{"formula": "SrZrN₂ (101̄4) surface", "sg": "#166", "xc": "the study of adsorption in HSE06+D4 (starting from r2SCAN's structures)", "remark": "at this coverage", "adsorption energy of hydrogen from HSE06 with the D4 dispersion correction [eV]": -0.31}
{"formula": "Ta3NbCo2", "sg": "Fmm2", "case": "(131) surface", "xc": "the study of adsorption in HSE06+D4 (starting from r2SCAN's structures)", "remark": "on one of two sides that nearly tie", "adsorption energy of hydrogen from HSE06 with the D4 dispersion correction [eV]": -1.28, "CH₃ adsorption energy (HSE06+D4) [eV]": -0.57, "difference in adsorption energies (H minus CH₃) at the HSE06-D4 level [eV]": -0.71}